Calculated properties

Crystal	Symmetry	Functional	Result
CoFe₂Si	P4mm	DFT (r2SCAN)	energy above hull 102 meV/atom; cohesive energy 4.91 eV/atom; states at Fermi level 0.28 per eV per atom; unenhanced Sommerfeld coefficient 2.60 mJ/(mol K²); density 7.53 g/cm³
ZnAgTi₄	P4/mmm	DFT (r2SCAN)	energy above hull 0.0 meV/atom; cohesive energy 3.96 eV/atom; states at Fermi level 0.62 per eV per atom; unenhanced Sommerfeld coefficient 8.76 mJ/(mol K²); density 6.09 g/cm³
PtNi₃Ca₂As₄	P4̄m2	DFT (r2SCAN)	energy above hull 46 meV/atom; cohesive energy 4.26 eV/atom; states at Fermi level 0.50 per eV per atom; unenhanced Sommerfeld coefficient 11.9 mJ/(mol K²); density 7.41 g/cm³; formation energy with spin-orbit coupling -0.731 eV/atom
Mg6CoIn2	P-62m	DFT (r2SCAN)	energy above hull 74 meV/atom; cohesive energy 2.22 eV/atom; states at Fermi level 0.38 per eV per atom; unenhanced Sommerfeld coefficient 8.01 mJ/(mol K²); density 3.87 g/cm³
NiCu₂S₄	Imma	DFT (r2SCAN)	energy above hull 89 meV/atom; cohesive energy 3.73 eV/atom; states at Fermi level 0.60 per eV per atom; unenhanced Sommerfeld coefficient 10.01 mJ/(mol K²); density 4.66 g/cm³
Cu3Ga	Pm-3m	DFT (r2SCAN)	energy above hull 10 meV/atom; cohesive energy 3.73 eV/atom; states at Fermi level 0.28 per eV per atom; unenhanced Sommerfeld coefficient 2.60 mJ/(mol K²); density 8.91 g/cm³
PtRuNiTa	Pmmm	DFT (r2SCAN)	energy above hull 12 meV/atom; cohesive energy 6.65 eV/atom; states at Fermi level 0.37 per eV per atom; unenhanced Sommerfeld coefficient 3.48 mJ/(mol K²); density 15.8 g/cm³; formation energy with spin-orbit coupling -0.509 eV/atom
AlZn₂Mg₆	Immm	DFT (r2SCAN)	energy above hull 33 meV/atom; cohesive energy 1.90 eV/atom; states at Fermi level 0.34 per eV per atom; unenhanced Sommerfeld coefficient 7.11 mJ/(mol K²); density 2.79 g/cm³
Sm2ErYP4	P2/m	DFT (r2SCAN)	energy above hull 5 meV/atom; states at Fermi level 0.08 per eV per atom; unenhanced Sommerfeld coefficient 1.44 mJ/(mol K²); density 6.01 g/cm³
PtFeP	P4/nmm	DFT (r2SCAN)	energy above hull 237 meV/atom; cohesive energy 4.86 eV/atom; states at Fermi level 0.41 per eV per atom; unenhanced Sommerfeld coefficient 2.91 mJ/(mol K²); density 11.91 g/cm³; formation energy with spin-orbit coupling -0.264 eV/atom
Sn₂Ga₃FeY₃	P6̄2m	DFT (r2SCAN)	energy above hull 127 meV/atom; cohesive energy 4.12 eV/atom; states at Fermi level 0.29 per eV per atom; unenhanced Sommerfeld coefficient 6.03 mJ/(mol K²); density 6.53 g/cm³; formation energy with spin-orbit coupling -0.561 eV/atom
ZnPt₂Mg₄	R3̄m	DFT (r2SCAN)	energy above hull 30 meV/atom; cohesive energy 3.45 eV/atom; states at Fermi level 0.35 per eV per atom; unenhanced Sommerfeld coefficient 5.74 mJ/(mol K²); density 7.45 g/cm³; formation energy with spin-orbit coupling -0.614 eV/atom
Tl₂ZnMg₃Y₂Gd	Amm2	DFT (r2SCAN)	energy above hull 0.0 meV/atom; cohesive energy 2.97 eV/atom; states at Fermi level 0.38 per eV per atom; unenhanced Sommerfeld coefficient 8.10 mJ/(mol K²); density 6.62 g/cm³; formation energy with spin-orbit coupling -0.444 eV/atom
PtPdSrSi₂	I4̄m2	DFT (r2SCAN)	energy above hull 29 meV/atom; cohesive energy 5.04 eV/atom; states at Fermi level 0.51 per eV per atom; unenhanced Sommerfeld coefficient 5.95 mJ/(mol K²); density 7.99 g/cm³; formation energy with spin-orbit coupling -0.844 eV/atom
GaAu₂Ca₈	Cm	DFT (r2SCAN)	energy above hull 80 meV/atom; cohesive energy 2.80 eV/atom; states at Fermi level 0.56 per eV per atom; unenhanced Sommerfeld coefficient 14.6 mJ/(mol K²); density 3.71 g/cm³; formation energy with spin-orbit coupling -0.412 eV/atom
CeTlBr₆	R3̄	r2SCAN+rVV10	energy above hull 88 meV/atom; cohesive energy 3.24 eV/atom; states at Fermi level 0.31 per eV per atom; unenhanced Sommerfeld coefficient 5.84 mJ/(mol K²); density 5.14 g/cm³; formation energy with spin-orbit coupling -1.281 eV/atom
AuRhCa₂N	P4/mmm	DFT (r2SCAN)	energy above hull 0.0 meV/atom; cohesive energy 4.38 eV/atom; states at Fermi level 0.35 per eV per atom; unenhanced Sommerfeld coefficient 4.10 mJ/(mol K²); density 6.92 g/cm³; formation energy with spin-orbit coupling -0.807 eV/atom
Al₃Sc₂Si₂	C2/m	DFT (r2SCAN)	energy above hull 0.0 meV/atom; cohesive energy 4.56 eV/atom; states at Fermi level 0.28 per eV per atom; unenhanced Sommerfeld coefficient 4.69 mJ/(mol K²); density 3.18 g/cm³
Sr2Rh4Ge3Sb	P-4m2	DFT (r2SCAN)	energy above hull 88 meV/atom; cohesive energy 4.70 eV/atom; states at Fermi level 0.48 per eV per atom; unenhanced Sommerfeld coefficient 11.4 mJ/(mol K²); density 7.88 g/cm³; formation energy with spin-orbit coupling -0.743 eV/atom
La2RuZn	Amm2	DFT (r2SCAN)	energy above hull 122 meV/atom; cohesive energy 4.17 eV/atom; states at Fermi level 0.77 per eV per atom; unenhanced Sommerfeld coefficient 7.28 mJ/(mol K²); density 7.14 g/cm³
Rh₆Ni₈Ta	P1̄	DFT (r2SCAN)	energy above hull 89 meV/atom; cohesive energy 5.27 eV/atom; states at Fermi level 0.95 per eV per atom; unenhanced Sommerfeld coefficient 33.6 mJ/(mol K²); density 11.27 g/cm³; formation energy with spin-orbit coupling -0.086 eV/atom
Co₅Ti₃P₄	Pm	DFT (r2SCAN)	energy above hull 37 meV/atom; cohesive energy 5.20 eV/atom; states at Fermi level 0.36 per eV per atom; unenhanced Sommerfeld coefficient 10.3 mJ/(mol K²); density 6.62 g/cm³
La3Cu4P4	Immm	DFT (r2SCAN)	energy above hull 77 meV/atom; cohesive energy 4.69 eV/atom; states at Fermi level 0.46 per eV per atom; unenhanced Sommerfeld coefficient 11.9 mJ/(mol K²); density 6.57 g/cm³
Bi₂IrY₆	P6̄2m	r2SCAN+rVV10	energy above hull 18 meV/atom; cohesive energy 5.10 eV/atom; states at Fermi level 0.46 per eV per atom; unenhanced Sommerfeld coefficient 9.72 mJ/(mol K²); density 7.55 g/cm³; formation energy with spin-orbit coupling -0.772 eV/atom